r²SCAN gives CdAl4AsP3S [Pm] a unit cell volume (20 atoms) of 434.7 Å³.
r²SCAN gives the lanthanum nickel germanide La₃Ni₂Ge₂ [Immm, No. 71] a unit cell volume of 331.4 Å³ and a number of formula units Z of 2.
SevenNet-l3i5+D3(BJ) (machine-learned potential) predicts that LiTiNO [Pmmn] has a unit cell volume (Z = 2) of 71.42 Å³ and a volume per atom of 8.928 Å³.
vdW-DF predicts that the indium gallium aluminum phosphide In₂GaAlP₄ [Fmm2, No. 42] has a unit cell volume of 1584 Å³, a number of formula units Z of 8 and a volume per atom of 24.75 Å³.
r²SCAN predicts that the cesium copper silver hydride Cs₂CuAgH₄ [C2, No. 5] has a unit cell volume of 337.1 Å³ and a number of atoms in the cell of 16.
LDA predicts that tungsten hexachloride (WCl₆) [Im3̄m, No. 229] has a unit cell volume of 436.7 Å³ and a number of atoms in the cell of 14.
r²SCAN gives GaAl₃AsSb₃ [P3m1, No. 156] a unit cell volume of 222.5 Å³, a number of formula units Z of 1 and a volume per atom of 27.81 Å³.
r²SCAN+rVV10 gives the scandium gallium telluride ScGaTe₃ [Pnma, No. 62] a unit cell volume of 630.8 Å³ and a number of formula units Z of 4.
r²SCAN gives Sc₂GeO₅ [C2/c, No. 15] a unit cell volume of 1218 Å³ and a number of atoms in the cell of 96.
PBE predicts that the lutetium aluminum niobium oxide Lu₄AlNbO₁₀ [Cc, No. 9] has a unit cell volume (64 atoms) of 924.9 Å³ and a volume per atom of 14.45 Å³.
r²SCAN gives fluorite-type nickel disilicide a unit cell volume of 156.0 Å³ and a number of formula units Z of 4.
r²SCAN+D4 gives metatitanic acid (TiO(OH)₂) [Amm2, No. 38] a unit cell volume (Z = 2) of 103.3 Å³.
r²SCAN+rVV10 predicts that Zn5TeSe4 [R3m] has a unit cell volume (hexagonal axes) of 705.9 Å³, a number of formula units Z of 3 and a volume per atom of 23.53 Å³.
PBEsol predicts that Li₂ScGaSe₂Te₂ [P1, No. 1] has a unit cell volume of 422.7 Å³, a number of atoms in the cell of 16 and a volume per atom of 26.42 Å³.
HSE06 predicts that the lanthanum yttrium aluminum oxide LaYAl₂O₆ [R32, No. 155] has a unit cell volume (hexagonal axes, Z = 3) of 314.4 Å³ and a volume per atom of 10.48 Å³.
PBEsol gives the calcium tantalum oxide Ca₄Ta₂O₉ [P6₃/m, No. 176] a unit cell volume of 411.1 Å³ and a number of formula units Z of 2.